{"compound": "trigonal In4SeS3", "space_group": "P3m1, trigonal", "method": "PBE+D3(BJ)", "volume of the unit cell [Å³]": 216.1, "number of formula units Z": 1}
{"compound": "trigonal AlLaO3", "space_group": "P3m1, trigonal", "method": "rSCAN", "volume of the unit cell (Z = 1) [Å³]": 67.04, "volume per atom [Å³]": 13.41}
{"compound": "tetragonal Ga2ZrMg", "space_group": "P4/mmm, tetragonal", "method": "DFT (r2SCAN)", "volume of the unit cell [Å³]": 71.36, "number of atoms in the cell": 4}
{"compound": "monoclinic TiAlO3", "space_group": "C2, monoclinic", "method": "r2SCAN+U", "volume of the unit cell [Å³]": 192.8, "number of atoms in the cell": 20, "volume per atom [Å³]": 9.640}
{"compound": "hexagonal Pt2Ac", "space_group": "P6/mmm, hexagonal", "method": "DFT (PBE)", "volume of the unit cell (3 atoms) [Å³]": 74.70}
{"compound": "cubic RbBH4", "space_group": "F-43m, cubic", "method": "DFT (PBE)", "volume of the unit cell (Z = 4) [Å³]": 348.2}
{"compound": "monoclinic BiAc2Na3S6", "space_group": "C2/m, monoclinic", "method": "r2SCAN+rVV10", "volume of the unit cell (24 atoms) [Å³]": 619.0}
{"compound": "corundum-type In2S3", "method": "DFT (PBE)", "volume of the unit cell (hexagonal axes) [Å³]": 688.4, "number of atoms in the cell": 30}
{"compound": "Pd3CuSn8", "space_group": "Pm-3m", "method": "DFT (r2SCAN)", "volume of the unit cell [Å³]": 270.7, "number of formula units Z": 1}
{"compound": "tetragonal AlKGeO4", "space_group": "I-4, tetragonal", "method": "SevenNet-0+D3(BJ) (machine-learned potential)", "volume of the unit cell (Z = 2) [Å³]": 226.0}
{"compound": "orthorhombic TaSr2N3", "space_group": "Cmc2_1, orthorhombic", "method": "DFT (r2SCAN)", "volume of the unit cell (Z = 4) [Å³]": 451.4}
{"compound": "monoclinic Zn2CaO3", "space_group": "C2, monoclinic", "method": "rigid-ion Morse (force field)", "volume of the unit cell (24 atoms) [Å³]": 323.2}
{"compound": "monoclinic SnPbSr2O6", "space_group": "C2/m, monoclinic", "method": "CHGNet 0.3.0+D3(BJ) (machine-learned potential)", "volume of the unit cell [Å³]": 286.7, "number of atoms in the cell": 20}
{"compound": "monoclinic SbTeI", "space_group": "C2/m, monoclinic", "method": "SCAN", "volume of the unit cell [Å³]": 443.5, "number of formula units Z": 4}
{"compound": "CsAs4O6Cl", "space_group": "P6/mmm", "method": "HSE06+D3", "volume of the unit cell (Z = 1) [Å³]": 223.7}
{"compound": "tetragonal Cu3SbSe4", "space_group": "I-42m, tetragonal", "method": "rev-vdW-DF2", "volume of the unit cell (16 atoms) [Å³]": 368.3}
{"compound": "tetragonal Al2PtTa", "space_group": "I4/mmm, tetragonal", "method": "DFT (PBEsol)", "volume of the unit cell [Å³]": 124.3, "number of formula units Z": 2, "volume per atom [Å³]": 15.54}
{"compound": "monoclinic Cu2Pt2Ni3", "space_group": "C2/m, monoclinic", "method": "DFT (r2SCAN)", "volume of the unit cell [Å³]": 172.5, "number of formula units Z": 2}
{"compound": "cubic VCo", "space_group": "Pm-3m, cubic", "method": "DFT (PBEsol)", "volume of the unit cell (Z = 1) [Å³]": 23.34}
{"compound": "Ca3MoO6", "space_group": "R-3", "method": "r2SCAN+rVV10", "volume of the unit cell (hexagonal axes, 60 atoms) [Å³]": 819.6, "volume per atom [Å³]": 13.66}
{"compound": "trigonal Ag2CaSrP2", "space_group": "P-3m1, trigonal", "method": "DFT (PBEsol)", "volume of the unit cell [Å³]": 128.2, "number of formula units Z": 1, "volume per atom [Å³]": 21.37}
{"compound": "monoclinic Mo3Ta2V2", "space_group": "C2/m, monoclinic", "method": "PET-MAD-S 1.6 (machine-learned potential)", "volume of the unit cell (14 atoms) [Å³]": 220.7}
{"compound": "orthorhombic AlPS", "space_group": "Pnma, orthorhombic", "method": "BEEF-vdW", "volume of the unit cell (Z = 8) [Å³]": 562.1}
{"compound": "tetragonal SnPb2SrO", "space_group": "P4/mmm, tetragonal", "method": "DFT (PBEsol)", "volume of the unit cell [Å³]": 124.9, "number of formula units Z": 1}